Simulation summary

Task: estimate the DFT (r2SCAN) result for rhombohedral F2LuO2Y (R3m, No. 160).
Answer: cell volume V (hexagonal axes, 18 atoms) 229.3 Å³ and volume per atom 12.74 Å³

Q: What does r2SCAN+rVV10 give for orthorhombic BiCl4La3O4 (Amm2, No. 38)?
A: The cell volume is 460.3 Å³ and the number of atoms in the cell is 24.

Q: What does DFT (r2SCAN) give for Al3BO6 (Pnma)?
A: The volume of the unit cell (Z = 4) is 330.4 Å³.

Task: estimate the hybrid DFT (HSE06) result for V6RuCo (Pm-3).
Answer: conventional cell volume 101.0 Å³ and number of formula units Z 1

Task: estimate the r2SCAN+U result for trigonal Ni6O11V2 (P-3, No. 147).
Answer: conventional cell volume (Z = 1) 224.4 Å³ and volume per atom 11.81 Å³

Q: What does r2SCAN+rVV10 give for triclinic C14H20N6NiS4 (P-1, No. 2)?
A: The conventional cell volume (45 atoms) is 499.1 Å³ and the volume per atom is 11.09 Å³.

Task: estimate the r2SCAN+rVV10 result for rhombohedral Ce3K4S8Sc (R-3m, No. 166).
Answer: cell volume V (hexagonal axes, Z = 3) 1281 Å³

Q: What does PET-OMat-S (machine-learned potential) give for monoclinic Ge4NiPd2Pt (Pm, No. 6)?
A: The volume of the unit cell is 128.1 Å³ and the number of formula units Z is 1.